{"compound": "cubic LaH2(110)/tetragonal Bi2OS2(001) stack", "method": "r2SCAN+rVV10", "shortest interfacial contact distance [Å]": 2.80}
{"compound": "loellingite FeAs2(101)/tetragonal AgLaOS(001) stack", "method": "r2SCAN+rVV10", "shortest interfacial contact distance [Å]": 2.51}
{"compound": "TaN(11-20) (P-62m)/rhombohedral MgCN2(11-20) stack", "method": "r2SCAN+rVV10", "shortest interfacial contact distance [Å]": 2.14}
{"compound": "cubic ScAl3(100)/rhombohedral TlSbTe2(10-14) stack", "method": "r2SCAN+rVV10", "shortest interfacial contact distance [Å]": 2.56, "interface dipole (ID) [eV]": -0.313}
{"compound": "P6/mmm YSi2(10-11) on I-4 BPO4(100)", "method": "r2SCAN+rVV10", "shortest interfacial contact distance [Å]": 2.65, "interface dipole (ID) [eV]": 0.53}
{"compound": "I4/mcm W2B(001) on I-42d ZnSiAs2(100)", "method": "r2SCAN+rVV10", "shortest interfacial contact distance [Å]": 2.52, "interface dipole (ID) [eV]": 0.23}
{"compound": "tetragonal YSi2(101)/scheelite-type HfGeO4(103) stack", "method": "r2SCAN+rVV10", "shortest interfacial contact distance [Å]": 1.65, "interface dipole (ID) [eV]": -1.23}
{"compound": "hexagonal NbN(10-10)/tetragonal SnF4(001) stack", "method": "r2SCAN+rVV10", "shortest interfacial contact distance [Å]": 2.53, "interface dipole (ID) [eV]": -1.37}
{"compound": "hexagonal Ti(10-10)/orthorhombic SrN6(001) stack", "method": "r2SCAN+rVV10", "shortest interfacial contact distance [Å]": 1.86, "interface dipole (ID) [eV]": 1.06}
{"compound": "tetragonal Sn(100)/perovskite LaLuO3(100) stack", "method": "r2SCAN+rVV10", "shortest interfacial contact distance [Å]": 2.18, "interface dipole (ID) [eV]": 1.09}
{"compound": "monoclinic Pd7Se2(10-1)/tetragonal WO3(001) stack", "method": "r2SCAN+rVV10", "shortest interfacial contact distance [Å]": 2.21, "interface dipole (ID) [eV]": -1.59}
{"compound": "hexagonal Cr2AlC(0001)/orthorhombic La3TaO7(110) stack", "method": "r2SCAN+rVV10", "shortest interfacial contact distance [Å]": 2.02, "interface dipole (ID) [eV]": 1.78}
{"compound": "CsCl-type TmTl(100)/rock-salt LiF(100) stack", "method": "r2SCAN+rVV10", "shortest interfacial contact distance [Å]": 2.24, "interface dipole (ID) [eV]": 2.60}
{"compound": "orthorhombic CoAsS(010)/tetragonal AlGaAs2(001) [zincblende (100)] stack", "method": "r2SCAN+rVV10", "shortest interfacial contact distance [Å]": 2.41}
{"compound": "P-43m Cu3VS4(110) on Ia-3 Gd2O3(110)", "method": "r2SCAN+rVV10", "shortest interfacial contact distance [Å]": 1.83}
{"compound": "Fm-3m Co2MnAl(110) on I41md NbP(001)", "method": "r2SCAN+rVV10", "shortest interfacial contact distance [Å]": 2.39}
{"compound": "hexagonal Mg(10-11)/tetragonal MgSiAs2(100) stack, coincidence cell 3", "method": "r2SCAN+rVV10", "shortest interfacial contact distance [Å]": 2.57, "interface dipole (ID) [eV]": -0.429}
{"compound": "P63/mmc Sr(0001) on P-3m1 Ba5Nb4O15(0001)", "method": "r2SCAN+rVV10", "shortest interfacial contact distance [Å]": 2.28, "interface dipole (ID) [eV]": 0.37}
{"compound": "Pbcn W2C(111) on Pm-3m Ca3SnO(110)", "method": "r2SCAN+rVV10", "shortest interfacial contact distance [Å]": 1.96, "interface dipole (ID) [eV]": 2.28}
{"compound": "P-4m2 AlInP2(001) [zincblende (100)] on F-43m GaAs(100), fit 2", "method": "r2SCAN+rVV10", "shortest interfacial contact distance [Å]": 2.39}
{"compound": "Fd-3m Bi2Ru2O7(111) on R-3m GeSb2Te4(0001)", "method": "r2SCAN+rVV10", "shortest interfacial contact distance [Å]": 2.83}
{"compound": "tetragonal Ti5Si4(101)/cubic BAs(110) stack, coincidence cell 2", "method": "r2SCAN+rVV10", "shortest interfacial contact distance [Å]": 1.96, "interface dipole (ID) [eV]": -0.465}
{"compound": "hexagonal Cd(0001)/monoclinic HfSe3(001) stack", "method": "r2SCAN+rVV10", "shortest interfacial contact distance [Å]": 2.86, "interface dipole (ID) [eV]": -1.39}